Ta6MoMn5 [#65] | r2SCAN | formation enthalpy -0.11 eV/atom
NaLiCd2F6 [#146] | r2SCAN | energy offset between the first and second valence bands 0.00 eV
monoclinic Nb2Se(001)/hexagonal LaCu2(10-11) interface | r²SCAN+rVV10 | W_sep 1.68 J/m2 | minimum atom–atom distance between film and substrate 2.44 Å | work function difference (Nb2Se minus LaCu2) 0.36 eV
C16H18N4O4 [#2] | r²SCAN+rVV10 | energy above the ground-state hull 216 meV per atom | E_coh 4.88 eV/atom | volumetric mass density 1.48 g/cm^3
CaRhAs2 [#62] | r²SCAN+rVV10 | formation enthalpy -0.90 eV/atom
P4ON6 [#58], N self-interstitial (N_i) | r²SCAN with HSE06 band edges | donor level (+/0) above Ev 1.56 eV | donor level (+/0) below Ec 4.46 eV | acceptor level (0/-) above Ev 3.15 eV | acceptor level (0/-) below Ec 2.87 eV
Cs4CaPb3F12 [#229] | r2SCAN | calculated Eg 3.89 eV
X1-La2SiO5(100)/monoclinic YNbO4(010) heterostructure | r²SCAN+rVV10 with HSE06 band edges | valence band offset of La2SiO5 with respect to YNbO4 0.79 eV | conduction band offset of La2SiO5 with respect to YNbO4 1.85 eV